We ran r2SCAN on Fr3(B12H12)Cl in R-3m and found that its francium electric field gradient (Vzz) is -11.2 ×10²¹ V/m², its asymmetry parameter of the electric field gradient at Fr is 0.02, its chlorine electric field gradient (Vzz) is -0.30 ×10²¹ V/m², its asymmetry parameter of the electric field gradient at Cl is 0.00, its Cl quadrupolar coupling constant CQ (absolute value) is 0.584 MHz and its Cl NQR frequency ν_NQR (highest line) is 0.292 MHz. We ran r2SCAN+rVV10 on P63/mmc Ti2AlN(0001) on Pnma Ir3Si4(100) and found that its work of separation is 4.61 J/m², its shortest nearest-neighbour distance across the interface is 2.29 Å and its interfacial contact potential is 0.10 eV.